Formula & Space group & Case & Method & Remark & Formation energy [eV per atom] \\
\hline
tetragonal LaGeSi & I4$_{1}$md & - & DFT-r2SCAN & - & -0.70 \\
tetragonal NbTi$_{2}$ZrN$_{4}$ & P4mm & - & MACE-MPA-0 (machine-learned potential) & - & -1.54 \\
orthorhombic Sc$_{2}$GdCeO$_{6}$ & Pmc2$_{1}$ & - & r²SCAN+U & - & -3.90 \\
monoclinic MnOF$_{2}$·2H$_{2}$O & C2/m & - & r²SCAN+rVV10 & - & -1.59 \\
CsNi2Sb2 & I4/mmm & - & DFT-r2SCAN & - & -0.28 \\
hexagonal LiIS$_{3}$ & P6$_{3}$ & - & DFT-PBEsol & doubtful & -0.26 \\
WTaSe2Te2 & P-6m2 & - & DFT-PBE & doubtful: it includes the strain energy of another functional's geometry & -0.46 \\
Li2LaSn & Fm-3m & - & DFT-r2SCAN & - & -0.55 \\
cubic AuMgLiSb & F$\bar{4}$3m & - & DFT-r2SCAN & - & -0.28 \\
rhombohedral Ti$_{2}$ZnPbO$_{6}$ & R3 & - & DFT-r2SCAN & - & -2.50 \\
tetragonal sodium cerium molybdate & I$\bar{4}$ & - & DFT-r2SCAN & - & -2.61 \\
rhombohedral InGaB$_{2}$O$_{6}$ & R$\bar{3}$ & - & r²SCAN+rVV10 & - & -2.37 \\
EuAuIn4 & Cmcm & - & DFT-r2SCAN & - & -0.48 \\
PdTa2S6 & C2/m & - & HSE06+D3 & - & -0.97 \\
monoclinic BaPTe$_{3}$ & P2$_{1}$/c & - & r²SCAN+rVV10 & - & -0.86 \\
Y2TcS4 & Cmc21 & - & r²SCAN+rVV10 & - & -1.74 \\
tetragonal SnPtMg & P4$_{2}$/mmc & - & DFT-r2SCAN & - & -0.73 \\
LiRhTe4 & P21/c & - & DFT-r2SCAN & - & -0.52 \\
cubic TiZrSrBaO$_{6}$ & F$\bar{4}$3m & - & SevenNet-l3i5+D3(BJ) (machine-learned potential) & - & -3.25 \\
HfZrCl8 & P2 & 1 + 1 superlattice & vdW-DF-cx & - & -2.12 \\
PtIn6Ge2O9 & Fm-3m & - & DFT-PBE & - & -1.39 \\
tetragonal Bi$_{4}$In$_{2}$Pd$_{3}$ & P4/mmm & - & DFT-r2SCAN & - & -0.29 \\
orthorhombic RuLuGe & Pnma & - & DFT-PBE & - & -0.69 \\
rhombohedral magnesium indium selenide & R$\bar{3}$m & - & DFT-r2SCAN & - & -0.93 \\
CrB-type niobium monoboride & Cmcm & - & DFT-r2SCAN & - & -0.86 \\
rhombohedral TaLi$_{2}$SbO$_{6}$ & R3 & - & vdW-DF-cx & - & -2.25 \\
tetragonal InScN$_{2}$ & P$\bar{4}$m2 & - & optB88-vdW & doubtful: it includes the strain energy of another functional's geometry & -0.92 \\
tetragonal BiPtHo & P4$_{2}$/mmc & - & DFT-PBEsol & - & -0.78 \\
tetragonal CoBaS$_{2}$ & - & - & r²SCAN+rVV10 & - & -1.42 \\
Li$_{3}$MnSnP$_{3}$ & No. 59 & - & DFT-r2SCAN & - & -0.54 \\
tetragonal InNa$_{2}$ & I4/mcm & - & PBEsol+D3(BJ) & - & -0.06 \\
monoclinic InBiRa$_{2}$O$_{5}$ & Cc & - & DFT-r2SCAN & - & -2.05 \\